DFT results

Task: estimate the r²SCAN result for the (203) facet of N3V32 [P2/m].
Answer: surface energy 2.84 J/m²

Q: What does optB88-vdW give for the (11-20) facet of PdRh [P3m1] (5.4 Å film) (remark: doubtful: it includes the strain energy of another functional's geometry)?
A: The surface energy is 2.23 J/m².

Q: What does r2SCAN+rVV10 give for the (001) surface of LaCuTe2 [P21/c]?
A: The surface energy is 0.56 J/m².

Q: What does r2SCAN+rVV10 give for the (001) facet of TaTeW [P4/nmm]?
A: The surface energy is 0.29 J/m².

Q: What does GGA-PBEsol give for the (11-23) facet of BeCo3U2 [P63/mmc] (no spin)?
A: The surface energy is 2.69 J/m².

Q: What does GGA-PBEsol give for the (101) facet of Al2B6Cr4NiTc2 [Cmmm] (no spin)?
A: The surface energy is 2.64 J/m².

Q: What does r2SCAN+rVV10 give for the (10-17) surface of Ga2Sb2S [R-3m]?
A: The surface energy is 0.14 J/m².

Task: estimate the r²SCAN result for the (11-22) facet of NaPRa [P-62m] (remark: perhaps lowered by a distortion).
Answer: surface energy 0.59 J/m²

Q: What does PET-OMAD-S (machine-learned potential) give for the (100) facet of CuNb2Si2 [Immm] (5.5 Å film)?
A: The surface energy is 2.50 J/m².

Q: What does GGA-PBEsol give for the (100) facet of CNZr2 [Fd-3m]?
A: The surface energy is 1.68 J/m².

Task: estimate the r2SCAN+rVV10 result for the (20-1) facet of Ag2F4O2Ru [C2/m] (terminated by 2 F over Ag).
Answer: surface energy 0.34 J/m²

Task: estimate the r²SCAN result for the (40-1) facet of As4Ca2GeLi2Zn [C2/m].
Answer: surface energy 0.45 J/m²